We ran r2SCAN meta-GGA on La3Ag3Au2 [No. 189] and found that its spectral extent of optical hyperbolicity is 0.00 eV and its mean imaginary part of the interband dielectric function from 800 to 2500 nm is 35.
We ran r2SCAN meta-GGA on Ca5Mg4In [No. 123] and found that its spectral extent of optical hyperbolicity is 0.00 eV and its mean imaginary part of the interband dielectric function from 800 to 2500 nm is 11.
When Y3Cu6Ga5 [No. 71] is calculated with r2SCAN meta-GGA, the spectral extent of optical hyperbolicity is 0.00 eV and the mean imaginary part of the interband dielectric function from 800 to 2500 nm is 39.
We ran r2SCAN meta-GGA on ZrTi2Co [No. 123] and found that its spectral extent of optical hyperbolicity is 0.00 eV and its mean imaginary part of the interband dielectric function from 800 to 2500 nm is 44.